DFT results

With r2SCAN, harmonic, we obtain for Ni2Be in I4/mmm a r2SCAN first phonon gap ω_top/ω_bottom (no gap = 1) of 1.73, a DFT-r2SCAN zero point energy of 56.5 meV per atom, a vibrational entropy S_vib at 298 K (r2SCAN) of 63.0 J/(mol K) and a harmonic vibrational heat capacity per unit volume at 298 K calculated with r2SCAN of 3.68 MJ/(m³·K). With r2SCAN, harmonic, we obtain for Zn2GeSiP4 in I-4 a r2SCAN first phonon gap ω_top/ω_bottom (no gap = 1) of 1.05, a DFT-r2SCAN zero point energy of 49.6 meV per atom and a vibrational entropy S_vib at 298 K (r2SCAN) of 196.0 J/(mol K). With r2SCAN, harmonic, we obtain for CaThGe3O9 in R-3 a r2SCAN first phonon gap ω_top/ω_bottom (no gap = 1) of 1, a DFT-r2SCAN zero point energy of 71.5 meV per atom and a vibrational entropy S_vib at 298 K (r2SCAN) of 248 J/(mol K). Calculations on C21N in P-1 with r2SCAN+rVV10, harmonic yield a r2SCAN first phonon gap ω_top/ω_bottom (no gap = 1) of 1, a DFT-r2SCAN zero point energy of 172.8 meV per atom and a vibrational entropy S_vib at 298 K (r2SCAN) of 128 J/(mol K). With r2SCAN+rVV10, harmonic, we obtain for Ca4YScN4 in P-3m1 (at: M) a r2SCAN first phonon gap ω_top/ω_bottom (no gap = 1) of 1, a DFT-r2SCAN zero point energy of 52.5 meV per atom, a vibrational entropy S_vib at 298 K (r2SCAN) of 227 J/(mol K) and a frequency of the lowest phonon branch at M calculated with the r²SCAN functional (negative values denote imaginary frequencies) of 49 1/cm. With r2SCAN, harmonic, we obtain for Sc3Te2Se2 in C2/m (element: Sc) a r2SCAN first phonon gap ω_top/ω_bottom (no gap = 1) of 1, a DFT-r2SCAN zero point energy of 27.8 meV per atom, a vibrational entropy S_vib at 298 K (r2SCAN) of 251.3 J/(mol K), a r2SCAN Sc-projected mean phonon frequency ⟨ω⟩ of 181 1/cm, an average force constant of the Sc atoms from the r2SCAN meta-GGA of 94 N/m and a r2SCAN rms vibrational amplitude of Sc per Cartesian direction at 0 K of 0.0492 Å. Calculations on barium metaniobate (BaNb2O6) in Pbam with r2SCAN, harmonic yield a r2SCAN first phonon gap ω_top/ω_bottom (no gap = 1) of 1, a DFT-r2SCAN zero point energy of 63.8 meV per atom and a vibrational entropy S_vib at 298 K (r2SCAN) of 194.4 J/(mol K). With harmonic phonons (r2SCAN, with PBEsol+U's Born charges), we obtain for ErMn2H6 in F-43m (element: Mn) a r2SCAN first phonon gap ω_top/ω_bottom (no gap = 1) of 1.44, a DFT-r2SCAN zero point energy of 142.7 meV per atom, a vibrational entropy S_vib at 298 K (r2SCAN) of 126.9 J/(mol K), a molar heat capacity at constant volume at 298 K (harmonic, r²SCAN) of 112.5 J/(mol K), a r2SCAN Mn-projected mean phonon frequency ⟨ω⟩ of 206 1/cm and an average force constant of the Mn atoms from the r2SCAN meta-GGA of 265 N/m. With r2SCAN, harmonic, we obtain for La2SnSb in R-3m a r2SCAN first phonon gap ω_top/ω_bottom (no gap = 1) of 1, a DFT-r2SCAN zero point energy of 18.0 meV per atom and a vibrational entropy S_vib at 298 K (r2SCAN) of 182.8 J/(mol K). Calculations on AgCdAlTe3 in Cm with r2SCAN+rVV10, harmonic yield a r2SCAN first phonon gap ω_top/ω_bottom (no gap = 1) of 1.48, a DFT-r2SCAN zero point energy of 23.9 meV per atom and a vibrational entropy S_vib at 298 K (r2SCAN) of 264.6 J/(mol K). With r2SCAN, harmonic, we obtain for TaNi4Al3 in R-3m a r2SCAN first phonon gap ω_top/ω_bottom (no gap = 1) of 1.29, a DFT-r2SCAN zero point energy of 38.1 meV per atom and a vibrational entropy S_vib at 298 K (r2SCAN) of 234.4 J/(mol K). Calculations on ZnSc4N3 in P63/mmc with r2SCAN, harmonic yield a r2SCAN first phonon gap ω_top/ω_bottom (no gap = 1) of 1, a DFT-r2SCAN zero point energy of 59.7 meV per atom and a vibrational entropy S_vib at 298 K (r2SCAN) of 166.4 J/(mol K). With harmonic phonons (r2SCAN, with PBEsol's Born charges), we obtain for GdScO3 in Pnma a r2SCAN first phonon gap ω_top/ω_bottom (no gap = 1) of 1.06, a DFT-r2SCAN zero point energy of 60.5 meV per atom, a vibrational entropy S_vib at 298 K (r2SCAN) of 103.5 J/(mol K) and a molar heat capacity at constant volume at 298 K (harmonic, r²SCAN) of 99.5 J/(mol K). With r2SCAN, harmonic, we obtain for Re4Al3 in I4/mmm a r2SCAN first phonon gap ω_top/ω_bottom (no gap = 1) of 1.12, a DFT-r2SCAN zero point energy of 43.9 meV per atom and a vibrational entropy S_vib at 298 K (r2SCAN) of 179.9 J/(mol K). Calculations on Rb2TeS4 in C2/m with r2SCAN+rVV10, harmonic yield a r2SCAN first phonon gap ω_top/ω_bottom (no gap = 1) of 1.96, a DFT-r2SCAN zero point energy of 28.8 meV per atom and a vibrational entropy S_vib at 298 K (r2SCAN) of 275.1 J/(mol K). With r2SCAN, harmonic, we obtain for ZrNbAg in P4/nmm a r2SCAN first phonon gap ω_top/ω_bottom (no gap = 1) of 1, a DFT-r2SCAN zero point energy of 25.9 meV per atom and a vibrational entropy S_vib at 298 K (r2SCAN) of 110.4 J/(mol K). Calculations on silver chromium thiophosphate (AgCrP2S6) in P-31c with harmonic phonons (r2SCAN+rVV10, with PBEsol+U's Born charges) yield a r2SCAN first phonon gap ω_top/ω_bottom (no gap = 1) of 1.04, a DFT-r2SCAN zero point energy of 48.5 meV per atom, a vibrational entropy S_vib at 298 K (r2SCAN) of 271 J/(mol K) and a molar heat capacity at constant volume at 298 K (harmonic, r²SCAN) of 213 J/(mol K). With r2SCAN, harmonic, we obtain for tungsten monoboride (WB) in Pnma a r2SCAN first phonon gap ω_top/ω_bottom (no gap = 1) of 2.28, a DFT-r2SCAN zero point energy of 67.6 meV per atom and a vibrational entropy S_vib at 298 K (r2SCAN) of 42.2 J/(mol K). Experiment gives WB (tetragonal, I41/amd) a standard entropy of 33.1 J/(mol K) (298 K). With r2SCAN+rVV10, harmonic, we obtain for BNSe in P21 a r2SCAN first phonon gap ω_top/ω_bottom (no gap = 1) of 1.01, a DFT-r2SCAN zero point energy of 112.2 meV per atom and a vibrational entropy S_vib at 298 K (r2SCAN) of 57.0 J/(mol K). With r2SCAN, harmonic, we obtain for lanthanum aluminate (LaAlO3) in C2/c a r2SCAN first phonon gap ω_top/ω_bottom (no gap = 1) of 1.11, a DFT-r2SCAN zero point energy of 71.4 meV per atom and a vibrational entropy S_vib at 298 K (r2SCAN) of 97.0 J/(mol K). With r2SCAN, harmonic, we obtain for SrNb2O6 in P21/c a r2SCAN first phonon gap ω_top/ω_bottom (no gap = 1) of 1.06, a DFT-r2SCAN zero point energy of 66.7 meV per atom and a vibrational entropy S_vib at 298 K (r2SCAN) of 175.5 J/(mol K). As measured, it has a standard entropy of 173.9 J/(mol K) (298.15 K, low-temperature heat capacity). Calculations on divanadium phosphide (V2P) in Pnnm with r2SCAN, harmonic yield a r2SCAN first phonon gap ω_top/ω_bottom (no gap = 1) of 1.05, a DFT-r2SCAN zero point energy of 53.2 meV per atom and a vibrational entropy S_vib at 298 K (r2SCAN) of 61.8 J/(mol K). With r2SCAN, harmonic, we obtain for LiRh31 in Pm-3m (element: Li) a r2SCAN first phonon gap ω_top/ω_bottom (no gap = 1) of 1.67, a DFT-r2SCAN zero point energy of 33.4 meV per atom, a vibrational entropy S_vib at 298 K (r2SCAN) of 973 J/(mol K), a r2SCAN Li-projected mean phonon frequency ⟨ω⟩ of 401 1/cm, an average force constant of the Li atoms from the r2SCAN meta-GGA of 66 N/m and a r2SCAN rms vibrational amplitude of Li per Cartesian direction at 0 K of 0.0789 Å. With r2SCAN, harmonic, we obtain for MnTh2N3 in Immm a r2SCAN first phonon gap ω_top/ω_bottom (no gap = 1) of 1.12, a DFT-r2SCAN zero point energy of 54.2 meV per atom and a vibrational entropy S_vib at 298 K (r2SCAN) of 142.2 J/(mol K). Calculations on LuY(BO3)2 in R-3 with r2SCAN, harmonic yield a r2SCAN first phonon gap ω_top/ω_bottom (no gap = 1) of 1.13, a DFT-r2SCAN zero point energy of 93.5 meV per atom and a vibrational entropy S_vib at 298 K (r2SCAN) of 172 J/(mol K). With r2SCAN, harmonic, we obtain for Ti3PtC in R-3c a r2SCAN first phonon gap ω_top/ω_bottom (no gap = 1) of 1.09, a DFT-r2SCAN zero point energy of 53.2 meV per atom and a vibrational entropy S_vib at 298 K (r2SCAN) of 123.5 J/(mol K). Calculations on wakefieldite (yttrium orthovanadate) (YVO4) with r2SCAN+rVV10, harmonic yield a r2SCAN first phonon gap ω_top/ω_bottom (no gap = 1) of 1.52, a DFT-r2SCAN zero point energy of 73.1 meV per atom and a vibrational entropy S_vib at 298 K (r2SCAN) of 114.6 J/(mol K). Calculations on LiBe4H5(BH4)4 in P-4 with r2SCAN, harmonic yield a r2SCAN first phonon gap ω_top/ω_bottom (no gap = 1) of 1.12, a DFT-r2SCAN zero point energy of 199.3 meV per atom and a vibrational entropy S_vib at 298 K (r2SCAN) of 306 J/(mol K). Calculations on Ta4GaC2 in Cmcm with r2SCAN, harmonic yield a r2SCAN first phonon gap ω_top/ω_bottom (no gap = 1) of 1.07, a DFT-r2SCAN zero point energy of 53.7 meV per atom and a vibrational entropy S_vib at 298 K (r2SCAN) of 181.3 J/(mol K). With r2SCAN, harmonic, we obtain for TiV2N in P4/nmm a r2SCAN first phonon gap ω_top/ω_bottom (no gap = 1) of 1.44, a DFT-r2SCAN zero point energy of 58.6 meV per atom and a vibrational entropy S_vib at 298 K (r2SCAN) of 80.0 J/(mol K). With r2SCAN+rVV10, harmonic, we obtain for Li2Ta4O11 in R-3c a r2SCAN first phonon gap ω_top/ω_bottom (no gap = 1) of 1.03, a DFT-r2SCAN zero point energy of 69.5 meV per atom and a vibrational entropy S_vib at 298 K (r2SCAN) of 326 J/(mol K). With r2SCAN+rVV10, harmonic, we obtain for tantalum diantimonide (TaSb2) in C2/m (element: Sb) a r2SCAN first phonon gap ω_top/ω_bottom (no gap = 1) of 1.06, a DFT-r2SCAN zero point energy of 26.5 meV per atom, a vibrational entropy S_vib at 298 K (r2SCAN) of 108.0 J/(mol K), a r2SCAN Sb-projected mean phonon frequency ⟨ω⟩ of 144 1/cm, an average force constant of the Sb atoms from the r2SCAN meta-GGA of 161 N/m and a r2SCAN rms vibrational amplitude of Sb per Cartesian direction at 0 K of 0.0327 Å.